[r²SCAN] Al3PtCu4 (P2/m): Al-site bond length averaged over the 12 nearest neighbours = 2.684 Å